{"compound": "Sn2PtSe4S2", "space_group": "C2/m", "method": "HSE06+D3", "cell volume [Å³]": 435.8, "number of atoms in the cell": 18}
{"compound": "InAlAsSb", "space_group": "Pmn2_1", "method": "HSE", "cell volume (8 atoms) [Å³]": 230.0}
{"compound": "Pb3CdTe2S2", "space_group": "Pmmm", "method": "HSE", "unit cell volume (Z = 1) [Å³]": 235.3}
{"compound": "K2PdH3Cl", "space_group": "Amm2", "method": "DFT-LDA", "unit cell volume [Å³]": 235.4, "number of formula units Z": 2, "volume per atom [Å³]": 16.81}
{"compound": "NaLi2F3", "space_group": "Immm", "method": "GGA-PBEsol", "cell volume [Å³]": 115.4, "number of formula units Z": 2}
{"compound": "TiGaBr6", "space_group": "R-3", "method": "r²SCAN", "unit-cell volume (hexagonal axes, Z = 3) [Å³]": 646.5, "volume per atom [Å³]": 26.94}
{"compound": "CoPt5Ni2", "space_group": "I4/mmm", "method": "GGA-PBEsol", "unit cell volume [Å³]": 216.5, "number of atoms in the cell": 16, "volume per atom [Å³]": 13.53}
{"compound": "HfSn3S5Se2Te", "space_group": "P1", "method": "GGA-PBE", "unit cell volume [Å³]": 318.5, "number of formula units Z": 1, "volume per atom [Å³]": 26.55}